DFT results

According to PET-OMAD-S (machine-learned potential), GaIn2Pt4Zn [Fmm2, orthorhombic] has a cell volume (32 atoms) of 507.0 Å³.
At the HSE06 level, RhNi3Al4 [P4/mmm] shows a cell volume (8 atoms) of 97.17 Å³.
According to r²SCAN, AlF (aluminum monofluoride) [F-43m, cubic] has a cell volume (8 atoms) of 165.0 Å³.
According to r²SCAN, alpha-tin [Fd-3m, cubic] has a cell volume of 281.4 Å³ and a number of atoms in the cell of 8.
At the r²SCAN level, La2LiMg3 [P63/mmc, hexagonal] shows a cell volume of 336.1 Å³ and a number of formula units Z of 2.
At the PBE level, O2PbSnTe [I4mm, tetragonal] shows a cell volume of 211.0 Å³ and a number of atoms in the cell of 10.
According to LDA, hexagonal nickel selenide [P63/mmc, hexagonal] has a cell volume of 57.30 Å³ and a number of formula units Z of 2.
At the PET-OMat-S (machine-learned potential) level, Zr2Ti2VN5 [Immm] (remark: not the ground state) shows a cell volume (Z = 2) of 212.5 Å³.
According to rVV10, BAs (boron arsenide) [P63/mmc, hexagonal] has a cell volume (Z = 2) of 75.46 Å³ and a volume per atom of 18.87 Å³.
According to r²SCAN, CaKO2Rb [I4mm, tetragonal] has a cell volume of 249.0 Å³ and a number of formula units Z of 2.
At the r²SCAN level, ReRuTa2 [Fm-3m, cubic] shows a cell volume of 254.7 Å³ and a number of formula units Z of 4.
At the MACE-MPA-0 (machine-learned potential) level, CrCuAl [I4mm] (remark: not the ground state; doubtful: it relaxed to a cell whose proportions differ from the given one's by over 8%) shows a cell volume of 76.84 Å³ and a number of atoms in the cell of 6.
According to MACE-MPA-0 (machine-learned potential), Cu3LaSi [P4mm, tetragonal] has a cell volume (Z = 1) of 86.88 Å³.
According to PET-MAD-S 1.6 (machine-learned potential), Al3AsBi2Ga3Sb3 [Cm, monoclinic] has a cell volume of 694.3 Å³ and a number of formula units Z of 2.
According to LAK, NaTl3Br4 [Cmmm] has a cell volume of 578.6 Å³ and a number of atoms in the cell of 16.
According to r²SCAN, Sc4ZrN4 [I4/m] has a cell volume (Z = 2) of 232.7 Å³ and a volume per atom of 12.93 Å³.
According to PBE, orthorhombic tridymite (silica) [C2221, orthorhombic] has a cell volume (24 atoms) of 377.1 Å³ and a volume per atom of 15.71 Å³.
At the r²SCAN level, AcN4NpSr [I4mm, tetragonal] shows a cell volume (14 atoms) of 234.6 Å³ and a volume per atom of 16.76 Å³.
At the rigid-ion Morse (force field) level, BaFe2O6Ti [R3, rhombohedral] shows a cell volume (hexagonal axes, Z = 3) of 356.1 Å³ and a volume per atom of 11.87 Å³.
At the MACE-MPA-0 (machine-learned potential) level, Pb4SSeTe2 [R3m] shows a cell volume (hexagonal axes, 24 atoms) of 826.1 Å³ and a volume per atom of 34.42 Å³.
According to LDA, BaMgPd2Zn2 [P-3m1, trigonal] has a cell volume of 120.7 Å³, a number of atoms in the cell of 6 and a volume per atom of 20.11 Å³.
According to PW91, AgBiClP [Pmn21, orthorhombic] has a cell volume of 199.8 Å³ and a number of atoms in the cell of 8.
At the r²SCAN level, Au2S [Pn-3m] shows a cell volume of 147.1 Å³ and a number of formula units Z of 2.
According to r²SCAN, BiCu5Y12 [Immm, orthorhombic] has a cell volume (Z = 2) of 945.4 Å³.